formula	space group	system	functional	remark	result	experiment
tetragonal germanium(IV) sulfide	I-42d, no. 122	-	DFT (PBEsol)	without LO-TO splitting	ω_max(Γ) 396 cm^-1	-
ZrCoCuSi2	I-4m2	-	r2SCAN meta-GGA	-	elastic constant C11 269 GPa; elastic constant C12 102 GPa; elastic constant C13 121 GPa; elastic constant C33 303 GPa; elastic constant C44 111 GPa; elastic constant C66 123 GPa	-
Mg3RhAl3Ge2	P-62m, no. 189	-	r2SCAN meta-GGA	-	electronic density of states at the Fermi level N(EF) 0.42 per eV per atom	-
CuCr4VS8	Pmma, no. 51	-	HSE06 hybrid DFT	-	calculated band gap 0.6 eV	-
NbAgGa2	P4/mmm, no. 123	-	r2SCAN meta-GGA	-	real part of the dielectric constant at a wavelength of 633 nm 7.2; imaginary part of the relative permittivity at 633 nm 15	-
K4As2Se5	P2_1/c, no. 14	-	r2SCAN+rVV10	-	formation enthalpy -1.0 eV/atom	-
RbTlCuBr4	P-1, no. 2	-	r2SCAN+rVV10	-	calculated smallest direct band-gap energy Eg,dir 0.46 eV; calculated Eg (with SOC) 0.33 eV	-
CaTiVO5	C2/c, no. 15	-	r2SCAN+U	-	me* at 2° from a 1.2 mₑ; b-axis electron effective mass 1.3 mₑ; conduction-band effective mass at 2° from the normal to the (001) plane 1.4 mₑ	-
C17H12N2O4	P-1	-	r2SCAN+rVV10	-	average electron effective mass 23.00 mₑ	-
UPdSb2	P4/nmm	-	MS-PBEl	-	magnetic moment per atom 0.0 μB per atom	-
infinite-layer SrCuO2	P4/mmm	-0.75% uniaxial strain along [001]	HSE06 hybrid DFT	-	calculated band gap 0.0 eV	unstrained SrCuO2 (phase not stated): optical gap 1.8 eV (charge-transfer gap)
MgIn4Sn5	P4/mmm, no. 123	-	r2SCAN meta-GGA	-	maximum ρλ over the transport axes 8.88 ×10⁻¹⁶ Ω m²	-
Li2AlH5	P4/mmm, no. 123	-	r2SCAN meta-GGA	-	formation enthalpy -0.2 eV/atom	-
Ba2LaZrO6	C2/m	-	r2SCAN meta-GGA	-	electronic density of states at the Fermi level N(EF) 0.66 per eV per atom	-
Re (0001) contact to 1L-Bi2Te3	-	-	r2SCAN+rVV10	-	work of separation without relaxation 1.698 J/m²; height of the monolayer above the substrate surface 2.411 Å; WF of the contact 4.882 eV; E_vac(with sheet) − E_vac(without sheet) -0.506 eV	-
KSO2Br	Pmmn, no. 59	-	r2SCAN+rVV10	-	abs(CQ) for S 29.3 MHz; highest zero-field quadrupole resonance frequency of the S nuclei 15.3 MHz; electric field gradient Vzz at Br 18.6 ×10²¹ V/m²; (Vxx − Vyy)/Vzz at the Br site 0.37; abs(CQ) for Br 139 MHz; highest zero-field quadrupole resonance frequency of the Br nuclei 70.8 MHz	-